DFT results

compound & space group & functional & result \\
\hline
Sr3RhZn & Pmmn & r2SCAN meta-GGA & cell volume (10 atoms) 329.6 Å³ \\
Hf2ZrTiO8 & Pmm2 & DFT-LDA & cell volume 123.9 Å³; number of atoms in the cell 12 \\
Zn6SnSSe6 & R3m & r2SCAN meta-GGA & volume of the unit cell (hexagonal axes, 42 atoms) 1091 Å³; volume per atom 25.98 Å³ \\
Li3ZnAl2 & P21/m & r2SCAN meta-GGA & conventional cell volume 180.2 Å³; number of formula units Z 2; volume per atom 15.02 Å³ \\
tetragonal Al2ScYO6 & I-42m & DFT (PBEsol) & cell volume 192.9 Å³; number of atoms in the cell 20; volume per atom 9.647 Å³ \\
cubic ZnMg3S4 & P-43m & PET-MAD-S 1.6 (machine-learned potential) & unit-cell volume 175.0 Å³; number of formula units Z 1; volume per atom 21.87 Å³ \\
rhombohedral ordered Hf0.25Zr0.75O2 & R-3m & r2SCAN meta-GGA & conventional cell volume (hexagonal axes) 392.7 Å³; number of atoms in the cell 36 \\
rhombohedral BiGeTe3 & R-3 & r²SCAN+rVV10 & conventional cell volume (hexagonal axes, Z = 6) 1018 Å³ \\
orthorhombic Pb3Mg2Se3TeS & Imm2 & PET-OMat-S (machine-learned potential) & volume of the unit cell (20 atoms) 544.6 Å³; volume per atom 27.23 Å³ \\
cubic TiYO3 & Pm-3m & DFT-LDA & unit cell volume 55.06 Å³; number of atoms in the cell 5; volume per atom 11.01 Å³ \\
Cu4O3 & I41/amd & HSEsol & unit-cell volume 324.5 Å³; number of formula units Z 4 \\
rhombohedral zinc germanium nitride (ZnGeN2) & R-3m & r2SCAN meta-GGA & volume of the conventional unit cell (hexagonal axes) 160.9 Å³; number of atoms in the cell 12 \\
cubic LiNi3 & Pm-3m & r2SCAN meta-GGA & unit cell volume 42.24 Å³; number of formula units Z 1 \\
tetragonal PtCo3Fe4 & P4/mmm & MACE-MPA-0 (machine-learned potential) & unit cell volume 98.30 Å³; number of atoms in the cell 8 \\
Co2Cu7 & P-31m & r2SCAN meta-GGA & unit cell volume (Z = 1) 101.8 Å³ \\
AlS & R3m & r²SCAN+rVV10 & cell volume V (hexagonal axes, Z = 6) 262.0 Å³ \\
tetragonal Tl3Ho5 & I4/mcm & r2SCAN meta-GGA & cell volume V 902.4 Å³; number of atoms in the cell 32 \\
PbAs2O6 & P-31m & PET-OMAD-S (machine-learned potential) & unit-cell volume (9 atoms) 116.7 Å³ \\
D019 Fe3Sn & P63/mmc & r2SCAN meta-GGA & volume of the unit cell (Z = 2) 113.4 Å³ \\
tetragonal VHf2YO8 & I-42m & r2SCAN meta-GGA & cell volume 277.7 Å³; number of formula units Z 2 \\
cubic indium monosulfide (InS) & Fm-3m & DFT (PBE) & volume of the conventional unit cell 184.6 Å³; number of formula units Z 4 \\
tetragonal CdHf5 & P4/mmm & SevenNet-l3i5 (machine-learned potential) & volume of the conventional unit cell (Z = 1) 133.8 Å³; volume per atom 22.30 Å³ \\
orthorhombic AuCs2Cl & Cmcm & DFT-LDA & cell volume (16 atoms) 585.2 Å³ \\
trigonal Cu2Y7P3S5 & P3m1 & r2SCAN meta-GGA & unit cell volume 344.1 Å³; number of formula units Z 1 \\